{"formula": "NbMoNi₆", "sg": "Pmm2, orthorhombic", "xc": "r2SCAN", "permittivity at 633 nm (ε1)": 8.0, "permittivity at 633 nm (ε2)": 40}
{"formula": "CaCuScSeS₂", "sg": "Cmcm, orthorhombic", "xc": "r²SCAN + spin-orbit coupling", "remark": "The undoped crystal's own electrons and holes change the coefficient by 10 μV/K or more up to 10¹⁸ per cm³ at 900 K, and the second set's often at heavier doping and lower temperature too. Those values hang on the gap, and on giving electrons and holes the same relaxation time. r2SCAN usually makes a gap too narrow. HSE06 gives these bands a gap of 1.64 eV", "undoped Seebeck coefficient (600 K) [μV/K]": 17}
{"formula": "PdPt₄Sb", "sg": "P-1, triclinic", "xc": "r2SCAN", "quadrupole coupling size (Sb) [MHz]": 141, "highest NQR line (Sb) [MHz]": 40.6}
{"formula": "Nb₂V₁₀Au₃Hg", "sg": "Fmm2, orthorhombic", "xc": "r2SCAN", "remark": "the magnetic order is undecided", "magnetic moment [μB per atom]": 0.00}
{"formula": "Ta₇Co₆ μ phase", "xc": "rSCAN", "density of states within about 0.4 eV of the Fermi level [states/eV per atom]": 0.979}
{"formula": "CaLa₃ZnAl₅Th₄Si₆O₁₀", "sg": "R3m, rhombohedral", "xc": "r2SCAN", "density [g/cm³]": 5.87, "energy above competing phases [meV/atom]": 68, "cohesive energy [eV/atom]": 6.05, "states at Fermi level [per eV per atom]": 0.06}
{"formula": "Cu3AuSn", "sg": "P213", "xc": "HSE06", "computed band gap [eV]": 0.00}
{"formula": "CdZn7Se8", "sg": "F-43m", "xc": "r2SCAN", "highest polar longitudinal frequency [cm-1]": 243}
{"formula": "Mn₃PdS₆", "sg": "R-3, rhombohedral", "xc": "r2SCAN", "shear modulus [GPa]": 26, "Young's modulus [GPa]": 68}
{"formula": "bcc Li(100) on tetragonal NbP(001)", "xc": "r²SCAN+rVV10", "shortest distance across [Å]": 2.44}
{"formula": "RuAl₄Ni₅", "sg": "P3m1, trigonal", "xc": "HSE06", "magnetic moment [μB per atom]": 0.33}
{"formula": "C22H30NiS4", "sg": "P-1", "xc": "r²SCAN+rVV10", "computed least direct gap [eV]": 1.62}